First-principles data

irarsite (IrAsS) [P213], holes in the valence band
functional: r²SCAN+SOC
thermopower at 600 K for a doping level of 1e+18 cm⁻³: 708 uV/K
thermopower at 600 K for a doping level of 1e+19 cm⁻³: 510 uV/K
thermopower at 600 K for a doping level of 1e+20 cm⁻³: 317 uV/K
thermopower at 600 K for a doping level of 1e+21 cm⁻³: 153 uV/K

Ag6SeSF2 [P1], holes
functional: HSE06+SOC
thermopower at 600 K for a doping level of 1e+18 cm⁻³: 638 uV/K
thermopower at 600 K for a doping level of 1e+19 cm⁻³: 440 uV/K
thermopower at 600 K for a doping level of 1e+20 cm⁻³: 245 uV/K
thermopower at 600 K for a doping level of 1e+21 cm⁻³: 74 uV/K